At the r2SCAN shifted to the HSE06 gap level, Sr2YInS5 (Cmc2_1) shows a refractive index for 589 nm light polarised parallel to the a-axis of 2.45, an index of refraction for b-polarized light (589 nm) of 2.44 and a refractive index nc at 589 nm of 2.47.

According to r2SCAN+rVV10 shifted to the HSE06 gap, CoSBr (Pmmn) has a refractive index for 589 nm light polarised parallel to the a-axis of 3.61, an index of refraction for b-polarized light (589 nm) of 3.12 and a refractive index nc at 589 nm of 3.12.

At the r2SCAN shifted to the HSE06 gap + SOC level, K2IF (P4/nmm) shows an ordinary index no at 589 nm (E ⊥ c) of 1.68 and a refractive index nc at 589 nm of 1.66.

At the r2SCAN+U shifted to the HSE06 gap level, Na2BiMoF8 (P2/m) shows a refractive index at 589 nm at 24° to the c axis of 1.65, an index of refraction for b-polarized light (589 nm) of 1.70 and a refractive index for 589 nm light polarised at an angle of 27° to the a-axis of 1.71.

At the r2SCAN shifted to the HSE06 gap level, Cs2NdHoO4 (P-3m1) shows an ordinary index no at 589 nm (E ⊥ c) of 1.98 and a refractive index nc at 589 nm of 1.93.

At the r2SCAN shifted to the HSE06 gap level, Ba9Nb2(N3)N9 (P-1) shows an index of refraction at 33° to the b-axis for a wavelength of 589 nm of 2.56, a refractive index for 589 nm light polarised at an angle of 19° to the a-axis of 2.67 and a refractive index at 589 nm at 18° to the c axis of 2.78.

According to r2SCAN shifted to the HSE06 gap, CaTiOsO6 (C2) has a refractive index for 589 nm light polarised at an angle of 43° to the a-axis of 1.98, an index of refraction for b-polarized light (589 nm) of 2.05 and a refractive index at 589 nm at 16° to the c axis of 2.68.

According to r2SCAN+rVV10 shifted to the HSE06 gap, InPaBr6 (C2/m) has an index of refraction for b-polarized light (589 nm) of 2.05, a refractive index at 589 nm for light polarized nearly perpendicular to the ab plane of 2.20 and a refractive index for 589 nm light polarised at an angle of 4° to the a-axis of 2.30.

At the r2SCAN+U shifted to the HSE06 gap level, RaMnO2 (P3121) shows an ordinary index no at 589 nm (E ⊥ c) of 2.09 and a refractive index nc at 589 nm of 2.13.

At the r2SCAN+rVV10 shifted to the HSE06 gap level, TlZnPuS3 (Cmcm) shows a refractive index for 589 nm light polarised parallel to the a-axis of 2.62, an index of refraction for b-polarized light (589 nm) of 2.39 and a refractive index nc at 589 nm of 2.48.

According to r2SCAN shifted to the HSE06 gap + SOC, YAgBi2S5 (Cmc2_1) has a refractive index for 589 nm light polarised parallel to the a-axis of 3.61, an index of refraction for b-polarized light (589 nm) of 3.51 and a refractive index nc at 589 nm of 3.45.

At the r2SCAN shifted to the HSE06 gap level, K2LiCu3F12 (C2) shows a refractive index for 589 nm light polarised at an angle of 19° to the a-axis of 1.72, a refractive index at 589 nm at 54° to the c axis of 1.82 and an index of refraction for b-polarized light (589 nm) of 1.83.